Calculated properties

crystal; space group; functional; result; measured
TaCr₃Al₂C₂; P3m1, trigonal; r2SCAN+rVV10; near-Fermi-level density of states (DOS, window half-width ≈ 0.2 eV) 0.651 states/eV per atom; -
MgGeP₂; I4̄2d, tetragonal; HSE12; computed bandgap 2.35 eV; MgGeP2 (sphalerite, F-43m): band gap 2.0 eV